Crystal; Space group; Case; Theory; Electronic specific heat coefficient Cel/T [mJ/(mol K²)]
Ru-Ag-Co compound RuAg3Co2; P3m1; same cell size and shape as RuNi3Co2; PBEsol+DMFT; 30.738